Y2ScInN4 (P2/m)
functional: LDA
cell volume (8 atoms): 102.2 Å³

MgP2SnS6 (C2)
functional: r²SCAN+rVV10
cell volume (20 atoms): 454.5 Å³

HfTaCSb (P-6m2)
functional: GGA-PBEsol
volume of the unit cell: 129.1 Å³
number of formula units Z: 2
volume per atom: 16.14 Å³

MgPb3S2Se2 (Pmm2)
functional: GGA-PBEsol
volume of the conventional unit cell: 201.6 Å³
number of atoms in the cell: 8